compound & symmetry & method & result \\
\hline
chromium aluminum carbide (Cr8Al3C) & P422 & r²SCAN & density ρ 6.013 g/cc; average nearest-neighbor distance 2.271 Å; length of lattice vector a 5.485 Å; c 4.671 Å; Cr-site bond length averaged over the 12 nearest neighbours 2.620 Å \\
beryllium aluminum vanadium oxide (Be2AlVO6) & Cm & r²SCAN & density ρ 3.77 g/cc; energy above the convex hull of competing phases 153 meV/atom; cohesive energy 6.04 eV/atom \\
Cu2NiO3 & I4/mmm & r²SCAN & density ρ 6.80 g/cc; energy above the convex hull of competing phases 131 meV/atom; cohesive energy 4.27 eV/atom; density of states at the Fermi level 0.36 per eV per atom \\
VO2F & C2 & r²SCAN & density ρ 3.62 g/cc; cohesive energy 5.43 eV/atom \\